Simulation summary

| Compound | Symmetry | Theory | Remark | Result |
|---|---|---|---|---|
| Zn3FeZr2 | R-3m | DFT (PBEsol) | - | total spin moment per formula unit 0.00 μB |
| NiRbBr3 | P63/mmc | r2SCAN+U+rVV10 | - | magnetic moment 0.00 μB/formula unit |
| KNaN2O4 | Fddd | DFT (r2SCAN) | - | magnetic moment per formula unit 0.00 μB |
| PdNi3Fe2 | P4/mmm | PBEsol+SOC | another spin order may be lower | total spin moment 7.32 μB/formula unit |
| CrSc2ZnO6 | P21/c | r2SCAN+U | the magnetic order is undecided | total spin moment 2.0 μB per formula unit |
| ZnNiBaCl6 | P312 | hybrid DFT (HSE06) | another spin order may be lower | magnetic moment 2.00 μB/formula unit |
| Rh3Cr | I4/mmm | DFT (PBEsol) | another spin order may be lower | total spin moment 1.11 μB/formula unit |
| CuBa4O4 | Cm | DFT (r2SCAN) | - | total spin moment per formula unit 0.00 μB |
| Mn3HgO7 | R-3 | r2SCAN+U | - | total spin moment per formula unit 9.00 μB |
| YBa5O6 | C2/m | DFT (r2SCAN) | - | total magnetization per formula unit 0.00 μ_B |
| C14 YOs2 | P63/mmc | vdW-DF2 | - | magnetic moment per formula unit 0.00 μB |
| Al3Fe2Y3O12 garnet | - | r2SCAN+U | - | magnetic moment 0.00 μB per formula unit |